{"compound": "CaMgSn", "space_group": "#62", "method": "r²SCAN+SOC", "remark": "The undoped crystal's own electrons and holes change the coefficient by 10 μV/K or more up to 10²⁰ per cm³ at 300 K, up to 10²⁰ at 600 K and up to 10²⁰ at 900 K, and the second set's often at heavier doping and lower temperature too. Those values, of which some even have their sign reversed, hang on the overlap, and on giving electrons and holes the same relaxation time. r2SCAN can close a real gap. HSE06 gives these bands no gap", "S (undoped, τ ∝ 1/DOS, 300 K) [μV/K]": 45, "S (undoped, τ ∝ 1/DOS, 600 K) [μV/K]": 41, "S (undoped, τ ∝ 1/DOS, 900 K) [μV/K]": 35}
{"compound": "layered Li2MnO3", "method": "r²SCAN+U", "conduction-band effective mass [m_0]": 8.30}